DFT results

orthorhombic SiSe2 (Ibam); diffusion Monte Carlo on cohesion (with LDA's fixed nodes, against r²SCAN+rVV10); cohesive energy correction ΔE_coh from diffusion quantum Monte Carlo: -0.10 eV/atom